## amorphous Ta28.57O71.43 (at.%), N substitutional on O (N_O), mean value for the sites sampled
DFT (r2SCAN) results
remark: the same calculation in HSE06 failed its lab check; a learned potential made the glass
(+/0) thermodynamic transition level above the valence band edge: 1.51 eV
(0/-) thermodynamic transition level above the valence band edge: 1.23 eV
(+/-) thermodynamic transition level above the valence band edge: 1.37 eV

## Ba2SrWO6 (C2/m), W on Sr's site
r²SCAN with HSE06 band edges results
remark: further charges may be stable
luminescence band width at room temperature for capture of an electron by the defect with charge +5: 0.39 eV

## ZnInAl3 (No. 8)
hybrid DFT (HSE06) results
remark: without LO-TO splitting
maximum zone-center phonon frequency (no LO-TO splitting): 338 cm⁻¹

## Y3Ni2Rh2Si4 (No. 71)
DFT (r2SCAN) results
formation energy per atom: -1.02 eV/atom